We ran r2SCAN meta-GGA on the bismuth gallium oxide BiGaO3 (space group P2_1/m) and found that its conventional cell volume is 133.0 Å³ and its number of atoms in the cell is 10.
When ordered Sr3Al0.5Ga0.5N3 (space group P-6) is calculated with PBE+D3(BJ), the conventional cell volume is 265.3 Å³ and the number of atoms in the cell is 14.
When the beryllium mercury zinc sulfide BeHgZnS3 (space group Imm2) is calculated with r2SCAN+SOC, the conventional cell volume is 234.0 Å³, the number of atoms in the cell is 12 and the volume per atom is 19.50 Å³.
We ran MACE-MPA-0 (machine-learned potential) on FeKSSe (space group Cc) (remark: not the ground state) and found that its conventional cell volume is 403.8 Å³ and its number of atoms in the cell is 16.
We ran r2SCAN+rVV10 on AlBN2 (space group P-6m2) and found that its conventional cell volume is 45.10 Å³, its number of formula units Z is 1 and its volume per atom is 11.28 Å³.
We ran r2SCAN+D3(BJ) on C3H7NO2Te (space group P2_12_12_1) and found that its conventional cell volume (Z = 4) is 586.8 Å³ and its volume per atom is 10.48 Å³.
We ran r2SCAN meta-GGA on BaSr4O5 (space group C2/m) and found that its conventional cell volume (20 atoms) is 361.1 Å³.
When TiVMo2O6 (space group R3) is calculated with r2SCAN+U+rVV10, the conventional cell volume (hexagonal axes, Z = 3) is 333.3 Å³ and the volume per atom is 11.11 Å³.
We ran GGA-PBEsol on intermetallic Ti2Ni (space group I4/mcm) and found that its conventional cell volume is 171.7 Å³ and its number of atoms in the cell is 12.
When WSi2C3 (space group Imm2) is calculated with SevenNet-l3i5 (machine-learned potential), the conventional cell volume (12 atoms) is 135.5 Å³ and the volume per atom is 11.29 Å³.
We ran HSE06 hybrid DFT on Zn2Hg2SeS3 (space group P1) and found that its conventional cell volume (8 atoms) is 188.3 Å³ and its volume per atom is 23.54 Å³.
When the cesium lutetium scandium sulfide Cs2LuScS4 (space group R-3m) is calculated with GGA-PBEsol, the conventional cell volume (hexagonal axes, 24 atoms) is 619.1 Å³.
We ran r2SCAN meta-GGA on ScCuSrSe2S (space group Cmcm) and found that its conventional cell volume is 518.6 Å³, its number of atoms in the cell is 24 and its volume per atom is 21.61 Å³.
When intermetallic Ca3PtGa3 (space group C2/m) is calculated with r2SCAN meta-GGA, the conventional cell volume (Z = 4) is 663.3 Å³ and the volume per atom is 23.69 Å³.
We ran CHGNet 0.3.0 (machine-learned potential) on indium manganite (space group R3m) (remark: not the ground state) and found that its conventional cell volume (hexagonal axes) is 183.5 Å³ and its number of formula units Z is 3.
We ran r2SCAN+D4 on YCI (space group C2/m) and found that its conventional cell volume is 298.7 Å³ and its number of atoms in the cell is 12.